DFT results

According to r2SCAN meta-GGA, Au2Zn2Sn (space group I4/mmm) has a free-carrier plasma frequency of 6.91 eV, a root-mean-square Fermi velocity of 11.3 ×10⁵ m/s, an interconnect figure of merit ρλ of 12.0 ×10⁻¹⁶ Ω m², a smallest principal plasma frequency of 5.09 eV, a largest principal plasma frequency of 7.66 eV and a resistivity–mean free path product along the best axis of 10.1 ×10⁻¹⁶ Ω m².
According to r²SCAN+U, RbCr(CO3)2 (space group R-3) has a zz component of the Rb electric-field-gradient tensor in its principal axis system of -9.27 ×10²¹ V/m², a η of the EFG at Rb of 0.00, a size of the Rb NMR quadrupolar coupling CQ of 29.9 MHz, a highest NQR transition frequency for Rb of 15.0 MHz, a zz component of the Cr electric-field-gradient tensor in its principal axis system of 0.44 ×10²¹ V/m² and a η of the EFG at Cr of 0.00.